According to PBEsol, NiAs-type magnesium selenide (P63/mmc) ((0001) biaxial strain, ε = -1.5%) has a strain energy per atom of 4.473 meV per atom and a ⟨σ∥⟩ (tension positive) of -2.353 GPa.
At the r²SCAN level, orthorhombic ordered Sn0.4Ge0.3Si0.3 (Imm2) ((001) biaxial strain, ε = -1.5%) shows a strain energy per atom of 4.512 meV per atom and a ⟨σ∥⟩ (tension positive) of -1.761 GPa.
At the GFN1-xTB (tight binding) level, CoPtNi6Si8 (Pm) (-3% biaxial strain in the (001) plane, other dimensions held) (remark: doubtful: it relaxed to a cell whose proportions differ from the given one's by over 8%) shows a strain energy per atom of 16.37 meV per atom and a ⟨σ∥⟩ (tension positive) of -7.215 GPa.
At the BEEF-vdW level, Mg2ZnHgSe4 (Cm) (+1% uniaxial strain along [100]) shows a strain energy per atom of 0.487 meV per atom and an axial stress under uniaxial loading (tensile positive) of 0.580 GPa.